NbRhSi [Pnma, #62] | PBEsol with the coupling to phonons | γ: 1.66 mJ/(mol K²)
wurtzstannite Cu$_2$HgGeS$_4$ | r2SCAN | orientationally averaged static dielectric constant ε(0): 14.1 | mean polar optical phonon energy: 22 meV | ⟨ħω_ph⟩: 24 meV
wurtsalt ZnZrN$_2$ | derived from AMSET without the carriers' screening of phonons (r²SCAN's bands fitted to HSE06's, with spin-orbit coupling), and from the phonons' Boltzmann equation (r²SCAN) | peak p-type ZT at 600 K with the lattice thermal conductivity scaled from 300 K: 0.134
ScPdAgIn [F-43m] | r2SCAN | density of states at the Fermi energy: 0.52 per eV per atom
ZnAuF$_6$ [P2$_1$/c, #14] | HSE06 | computed minimum direct band gap: 2.11 eV | computed E$_g$ (with SOC): 2.08 eV
YMgAlS$_4$ [Imma, #74] | r2SCAN | vibrational Helmholtz free energy at 50 K: 43 meV/atom | vibrational Helmholtz free energy at 100 K: 41 meV/atom | vibrational Helmholtz free energy at 200 K: 27 meV/atom | vibrational Helmholtz free energy at 298 K: 5 meV/atom | vibrational Helmholtz free energy at 600 K: -106 meV/atom | vibrational Helmholtz free energy at 1000 K: -312 meV/atom
BiSnSbO$_6$ [P$\bar{3}$1c, #163], H in an interstitial position | r²SCAN with HSE06 band edges | unpaired-spin count for q = +1: 0.00 | unpaired-spin count for q = 0: 1 | unpaired-spin count for q = -1: 0.00
NaMgPd$_3$Hg$_4$ [P6/mmm, #191] | r2SCAN | rigidity modulus: 18 GPa | Young's modulus (Y): 50 GPa